r²SCAN with HSE06 band edges gives Ga on Si's site in BaGa2Si2O8 in C2/c (site 8f at 0.14 0.07 0.9) an emission FWHM at 300 K for electron capture in charge state 0 of 0.72 eV.

r²SCAN+rVV10 with HSE06 band edges predicts that a selenium vacancy in 2H-MoSeS has a PL band width W(300 K) for hole capture by the -1 state of 0.16 eV.

r²SCAN with HSE06 band edges gives a nitrogen-on-gallium antisite in indium gallium nitride (InGa₃N₄) in P-43m an emission FWHM at 300 K for electron capture in charge state +2 of 0.40 eV.

HSE06 gives a rhodium substitutional on silicon in 3C-SiC in F-43m (remark: further charges may be stable) a PL band width W(300 K) for hole capture by the 0 state of 0.38 eV.

r²SCAN with HSE06 band edges gives N on O's site in KNb3O8 in Cmcm (site 4c at 0 0.28 0.25) an emission FWHM at 300 K for electron capture in charge state 0 of 0.62 eV.

r²SCAN with HSE06 band edges predicts that C on O's site in xenotime YPO4 in I41/amd (remark: further charges may be stable) has a PL band width W(300 K) for hole capture by the -1 state of 0.73 eV.

r²SCAN with HSE06 band edges gives an aluminum substitutional on zinc in ZnCN₂ in I-42d (remark: further charges may be stable) a PL band width W(300 K) for hole capture by the 0 state of 1.03 eV.

r²SCAN+rVV10 with HSE06 band edges predicts that a germanium substitutional on arsenic in In₃AsSe₆ in P-1 (remark: further charges may be stable) has an emission FWHM at 300 K for electron capture in charge state 0 of 0.33 eV.

r²SCAN with HSE06 band edges gives an indium-on-sulfur antisite in CuAu-ordered CuInS₂ a PL band width W(300 K) for hole capture by the 0 state of 0.23 eV.

r²SCAN with HSE06 band edges gives Sn on Cu's site in stannite Cu2CdSnSe4 in I-42m (remark: further charges may be stable) a PL band width W(300 K) for hole capture by the +1 state of 0.20 eV.

r²SCAN with HSE06 band edges predicts that a germanium substitutional on yttrium in bixbyite Y₂O₃ (8a (0, 0, 0)) has a PL band width W(300 K) for hole capture by the -1 state of 0.69 eV.

r²SCAN+rVV10 with HSE06 band edges predicts that the sulfur self-interstitial in Cd₄SeS₃ in Pmn2₁ has an emission FWHM at 300 K for electron capture in charge state +1 of 0.37 eV.

r²SCAN with HSE06 band edges gives an antimony substitutional on germanium in CaGeSiO₅ in C2/c a PL band width W(300 K) for hole capture by the -1 state of 0.81 eV.

r²SCAN with HSE06 band edges gives Mg on Er's site in NaErO2 in C2/c (site 4e at 0 0.31 0.25) (remark: further charges may be stable) an emission FWHM at 300 K for electron capture in charge state 0 of 0.68 eV.

r²SCAN with HSE06 band edges predicts that a gallium-on-nitrogen antisite in calcium gallium nitride (Ca₃Ga₂N₄) in C2/c (8f site at (0.12, 0.33, 0.02)) (remark: further charges may be stable) has a PL band width W(300 K) for hole capture by the -1 state of 0.46 eV.

r²SCAN+rVV10 with HSE06 band edges predicts that W vacancy in WMoS4 in P-3m1 has a PL band width W(300 K) for hole capture by the -2 state of 0.16 eV.